Computed values

r²SCAN run on Mg3Ga4Al (Pmma) finished: field gradient Vzz (Al) = 0.22 ×10²¹ V/m², field gradient's asymmetry (Al) = 0.71, quadrupole coupling size (Al) = 0.791 MHz, highest NQR line (Al) = 0.219 MHz
r²SCAN run on rock-salt PrO finished: formation energy = -2.9 eV/atom
rVV10 run on MgAl2Se4 (R-3m), isolated sheet, layer count 1 finished: cleavage energy = 0.3 J/m2
r²SCAN run on KPrF4 (Pnma) finished: vibrational free energy (50 K) = 42 meV/atom, vibrational free energy (100 K) = 39 meV/atom, vibrational free energy (200 K) = 26 meV/atom, vibrational free energy (298 K) = 3 meV/atom, vibrational free energy (600 K) = -110 meV/atom, vibrational free energy (1000 K) = -317 meV/atom
r²SCAN+rVV10 run on Ba6Te3SI2 (C2/m) finished: quadrupole coupling size (I) = 77.5 MHz, highest NQR line (I) = 23.3 MHz
r²SCAN run on NaSrLaH6 (P3) finished: energy above hull = 10 meV/atom, cohesive energy = 2.90 eV/atom, density = 3.39 g/cm³
r²SCAN with HSE06 band edges run on Cd3BeS4 (P-43m), N substituting for S (NS), at the allowed chemical potentials that minimize its formation energy (remark: further charges may be stable) finished: formation energy with Fermi level at valence band top (charge +3) = 1.99 eV, formation energy with Fermi level at valence band top (charge +2) = 2.37 eV, formation energy with Fermi level at valence band top (charge +1) = 2.96 eV, formation energy with Fermi level at valence band top (charge 0) = 3.49 eV, formation energy with Fermi level at valence band top (charge -1) = 4.25 eV
r²SCAN run on Sn4GeS5 (I4) finished: hydrostatic bulk modulus = 35.0 GPa